Simulation summary

crystal & space group & method & bulk modulus K [GPa] \\
\hline
cubic IrSi2 & Fm-3m & r2SCAN & 201 \\
trigonal MoScW2 & P3m1 & r2SCAN & 203 \\
rhombohedral Ba2ClN & R-3m & r2SCAN+rVV10 & 47 \\
orthorhombic B3Cu2Rh4 & Amm2 & r2SCAN & 238 \\